First-principles data

BaHgSnS₄ (space group Ama2) by r2SCAN+rVV10 shifted to the HSE06 gap => onset of direct absorption at 1 per μm 3.05 eV, calculated onset above band gap 0.13 eV, onset of direct absorption at 10 per μm 3.54 eV, direct absorption at 589 nm 0.00 per μm, efficiency of an ideal solar cell 0.5 μm thick by direct absorption 4.0 %
Na5MnO4 (space group Pmn21) by r2SCAN+U shifted to the HSE06 gap => onset of direct absorption at 1 per μm 3.05 eV, calculated onset above band gap 0.01 eV, onset of direct absorption at 10 per μm 3.12 eV, direct absorption at 589 nm 0.00 per μm, efficiency of an ideal solar cell 0.5 μm thick by direct absorption 3.9 %
KSmSeS (space group R3m) by r2SCAN+rVV10 shifted to the HSE06 gap (remark: 4f levels left out) => onset of direct absorption at 1 per μm 3.48 eV, calculated onset above band gap 0.67 eV, onset of direct absorption at 10 per μm 3.61 eV, direct absorption at 589 nm 0.00 per μm, efficiency of an ideal solar cell 0.5 μm thick by direct absorption 1.1 %
TlAl(BO₃)₂ (space group R3̄) by r2SCAN shifted to the HSE06 gap => onset of direct absorption at 1 per μm 4.29 eV, calculated onset above band gap 0.27 eV, onset of direct absorption at 10 per μm 4.92 eV, direct absorption at 589 nm 0.00 per μm, efficiency of an ideal solar cell 0.5 μm thick by direct absorption 0.0 %
CsH₃F₄ (space group R3̄c) by r2SCAN shifted to the HSE06 gap => onset of direct absorption at 1 per μm 10.00 eV, calculated onset above band gap 0.48 eV, onset of direct absorption at 10 per μm 10.48 eV, direct absorption at 589 nm 0.00 per μm, efficiency of an ideal solar cell 0.5 μm thick by direct absorption 0.0 %
Na3Dy3HfS8 (space group R-3m) by r2SCAN shifted to the HSE06 gap (remark: 4f levels left out) => onset of direct absorption at 1 per μm 3.27 eV, calculated onset above band gap 0.42 eV, onset of direct absorption at 10 per μm 3.79 eV, direct absorption at 589 nm 0.00 per μm, efficiency of an ideal solar cell 0.5 μm thick by direct absorption 2.8 %
Ca2AsN3 (space group Cmce) by r2SCAN shifted to the HSE06 gap => onset of direct absorption at 1 per μm 4.22 eV, calculated onset above band gap 0.21 eV, onset of direct absorption at 10 per μm 4.83 eV, direct absorption at 589 nm 0.00 per μm, efficiency of an ideal solar cell 0.5 μm thick by direct absorption 0.0 %
RbTl₂ZnCl₅ (space group I4/mcm) by r2SCAN+rVV10 shifted to the HSE06 gap => onset of direct absorption at 1 per μm 4.20 eV, calculated onset above band gap 0.08 eV, onset of direct absorption at 10 per μm 4.86 eV, direct absorption at 589 nm 0.00 per μm, efficiency of an ideal solar cell 0.5 μm thick by direct absorption 0.0 %
Ag₃(AsF₆)I₂ (space group C2/m) by r2SCAN+rVV10 shifted to the HSE06 gap => onset of direct absorption at 1 per μm 4.11 eV, calculated onset above band gap 1.29 eV, onset of direct absorption at 10 per μm 4.65 eV, direct absorption at 589 nm 0.00 per μm, efficiency of an ideal solar cell 0.5 μm thick by direct absorption 1.2 %
C14H7N4O12Rb (space group P-1) by r2SCAN+rVV10 shifted to the HSE06 gap => onset of direct absorption at 1 per μm 3.69 eV, calculated onset above band gap 0.10 eV, onset of direct absorption at 10 per μm 4.56 eV, direct absorption at 589 nm 0.00 per μm, efficiency of an ideal solar cell 0.5 μm thick by direct absorption 0.5 %
C₃H₈N₂S₂ (space group P2₁/c) by r2SCAN+rVV10 shifted to the HSE06 gap => onset of direct absorption at 1 per μm 4.17 eV, calculated onset above band gap 0.34 eV, onset of direct absorption at 10 per μm 4.38 eV, direct absorption at 589 nm 0.00 per μm, efficiency of an ideal solar cell 0.5 μm thick by direct absorption 0.0 %
Na₂CeCl₅ (space group Cmcm) by r2SCAN+U shifted to the HSE06 gap => onset of direct absorption at 1 per μm 6.18 eV, calculated onset above band gap 1.44 eV, onset of direct absorption at 10 per μm 7.66 eV, direct absorption at 589 nm 0.00 per μm, efficiency of an ideal solar cell 0.5 μm thick by direct absorption 0.0 %
RbBBr₄ (space group Pmn2₁) by r2SCAN+rVV10 shifted to the HSE06 gap => onset of direct absorption at 1 per μm 6.24 eV, calculated onset above band gap 0.31 eV, onset of direct absorption at 10 per μm 6.64 eV, direct absorption at 589 nm 0.00 per μm, efficiency of an ideal solar cell 0.5 μm thick by direct absorption 0.0 %
C4H6N3NaO6 (space group P21/c) by r2SCAN+rVV10 shifted to the HSE06 gap => onset of direct absorption at 1 per μm 5.28 eV, calculated onset above band gap 0.12 eV, onset of direct absorption at 10 per μm 5.57 eV, direct absorption at 589 nm 0.00 per μm, efficiency of an ideal solar cell 0.5 μm thick by direct absorption 0.0 %
CsAgZnCl₄ (space group P2₁/m) by r2SCAN+rVV10 shifted to the HSE06 gap => onset of direct absorption at 1 per μm 5.14 eV, calculated onset above band gap 0.59 eV, onset of direct absorption at 10 per μm 6.04 eV, direct absorption at 589 nm 0.00 per μm, efficiency of an ideal solar cell 0.5 μm thick by direct absorption 0.0 %
Tl₂GeCl₂F₄ (space group C2/m) by r2SCAN+rVV10 shifted to the HSE06 gap => onset of direct absorption at 1 per μm 5.18 eV, calculated onset above band gap 0.56 eV, onset of direct absorption at 10 per μm 5.47 eV, direct absorption at 589 nm 0.00 per μm, efficiency of an ideal solar cell 0.5 μm thick by direct absorption 0.0 %